HSE06 gives HfCr2N (space group P4/nmm) a frequency of the lowest Γ-point optical mode (negative values denote imaginary frequencies) of 43.44 cm⁻¹.
r2SCAN gives MgTaZn2 (space group P4/mmm) a shear elastic modulus of 62.1 GPa, a modulus of elasticity of 155 GPa, a transverse contraction ratio of 0.25, a ρ of 8.65 g/cc, a bulk modulus −V(∂P/∂V) of 101 GPa and a universal anisotropy index A^U of 1.8.
r²SCAN+rVV10 gives a random alloy of Al0.633Mn0.367Sb (space group F-43m) an average Al–Sb nearest-neighbor distance of 2.67 Å and an average Mn–Sb nearest-neighbor distance of 2.68 Å.
r2SCAN predicts that chalcopyrite copper aluminum disulfide (calculated at 600 K) has a lattice thermal conductivity κ_L of 3.0 W m⁻¹ K⁻¹, an isotopically pure κ_ph of 3.0 W m⁻¹ K⁻¹, a lattice thermal conductivity κ_L for 100 nm grains of 1.6 W m⁻¹ K⁻¹, a phononic thermal diffusivity of 1.4 mm²/s, a C_V/V of 2.17 MJ/(m³ K) and a heat-capacity-weighted anharmonic phonon linewidth as a percentage of frequency of 5.4.
r²SCAN+rVV10 gives an ultrathin sheet of ScInSnF6 (space group P3) (2 ML) (remark: doubtful) a cleaving energy of 0.4 J m⁻².
r2SCAN predicts that Li2Ta4O11 (space group R-3c) has a density of states effective mass for electrons of 3.5 mₑ, a conduction band effective density of states N_c at 300 K of 1.6e+20 cm^-3, an energy separation between the two lowest conduction bands of 0.12 eV, an effective mass of a hole (m*_h) of 2.9 mₑ, an effective hole mass for density of states calculations of 4.7 mₑ and a valence-band effective DOS at 300 K of 2.5e+20 cm^-3.
r²SCAN+rVV10 gives C10H18CdN4O8 (space group C2/m) a C11 of 57.5 GPa, a C12 of 6.5 GPa, a C13 of 23.4 GPa, a C22 of 24.7 GPa, a C23 of 17.0 GPa and a C33 of 85.9 GPa.
r²SCAN + SOC gives holes in PbBi6O4(PO4)4 (space group P-1) a thermopower at 900 K for a doping level of 1e+18 cm⁻³ of 785 uV/K, a thermopower at 900 K for a doping level of 1e+19 cm⁻³ of 587 uV/K, a thermopower at 900 K for a doping level of 1e+20 cm⁻³ of 389 uV/K and a thermopower at 900 K for a doping level of 1e+21 cm⁻³ of 194 uV/K.
r2SCAN gives the (102) surface of PbMg8Hg16Cd7S32 (space group I-42m) a γ_surf of 0.5 J m⁻².
HSE06+BSE predicts that orthorhombic silicon disulfide (space group Ibam) (uniaxial strain ε = -1.5% along [100]) has an electron–hole binding energy of the lowest direct excitonic state of 1.143 eV and a refractive index at 589 nm including excitonic effects of 2.200.
optPBE-vdW predicts that InGaSe2Te (space group Cm) (-0.75% equibiaxial strain in (001)) has an average volume per atom of 29 A^3/atom.
SevenNet-l3i5 (machine-learned potential) gives SrFe2S4 (space group I4/m) (remark: without LO-TO splitting) a highest phonon wavenumber at q = 0 (without LO–TO splitting) of 467 cm⁻¹.
r²SCAN + SOC gives Zr2Fe3Ir (space group R-3m) a magnetic polarization J (spin only) of 0.83 T.
r2SCAN predicts that Mg5PdPb (space group P4/mmm) has an unscreened free-electron (Drude) plasma energy of 5.06 eV, a lowest of the three principal unscreened plasma energies of 4.86 eV, a lowest plasmon energy ħω_pl of 11.53 eV, a −Re(ε)/Im(ε) at a wavelength of 633 nm of 0.35, a percentage of solar radiation absorbed by an opaque slab of 33 % and a VLT (10 nm film) of 13 %.
r2SCAN gives Ta7Cr6 (space group R-3m) an enthalpy of formation of 0.1 eV atom⁻¹.
r2SCAN predicts that BaBeUN3 (space group P2_1/m) has a m_e*[010] of 0.64 mₑ, a m_e* (5° from a*) of 0.85 mₑ and an effective electron mass at 5° to the c direction of 1.0 mₑ.
r2SCAN predicts that Y2Au4AlSi3 (space group P-4m2) has a 400–700 nm absorption cross section per volume of a sphere in water in the small-particle limit of 13 μm²/μm³ and a 700–1350 nm absorption cross section per volume of a sphere in water in the small-particle limit of 6.4 μm²/μm³.
HSE06 + SOC predicts that holes in silver triflate (space group R-3) has a thermopower at 900 K for a doping level of 1e+18 cm⁻³ of 763 uV/K, a thermopower at 900 K for a doping level of 1e+19 cm⁻³ of 564 uV/K, a thermopower at 900 K for a doping level of 1e+20 cm⁻³ of 366 uV/K and a thermopower at 900 K for a doping level of 1e+21 cm⁻³ of 164 uV/K.
HSE06 predicts that a silicon antisite on the carbon site in zinc-blende silicon carbide has a 0–0 transition energy for electron capture starting from charge state +1 of 1.85 eV, a relaxation energy E_rel (electron capture, initial charge +1) of 0.41 eV, an average phonon energy ⟨ħω⟩ for electron trapping at a defect of charge +1 of 85 meV, a lower-bound estimate of the Huang–Rhys parameter S for electron trapping in charge state +1 of 4.8, a classical barrier for nonradiative electron capture in the +1 charge state of 1.28 eV and a vertical emission energy for radiative electron capture by the +1 state of 1.44 eV.
HSE06 gives KNa2H2F (space group Amm2) (remark: doubtful: it includes the strain energy of another functional's geometry) a formation energy referenced to the I4/mmm phases of K3H2F and Na3H2F of 44.53 meV per atom.
r2SCAN gives LaYAg4 (space group Cmmm) an interband contribution to ε_2 at 0.5 eV of 23, an interband contribution to ε_2 at 0.75 eV of 19, an interband contribution to ε_2 at 1 eV of 22, an interband contribution to ε_2 at 1.25 eV of 23, an interband contribution to ε_2 at 1.5 eV of 22 and an interband contribution to ε_2 at 2 eV of 20.
r²SCAN+rVV10 with HSE06 band edges gives a europium atom occupying a mercury lattice site in mercury(II) hydroxide nitrate (space group P2_1/c) a number of unpaired electrons in the +1 charge state of 6, a number of unpaired electrons in the 0 charge state of 7 and a number of unpaired electrons in the -1 charge state of 8.
r²SCAN with HSE06 band edges predicts that the VCoSi–4H-SiC (000-1) interface (remark: this method failed its lab check) has a Schottky barrier height for electrons of 1.54 eV and a Schottky barrier height for holes of 1.59 eV.
LDA predicts that LaSF (space group P4/nmm) (+1% biaxial strain in the (001) plane) has an orientationally averaged effective hole mass (harmonic average) of 1.039 mₑ, a strain energy per atom of 1.849 meV per atom and an avg. in-plane stress (+ = tension) of 1.589 GPa.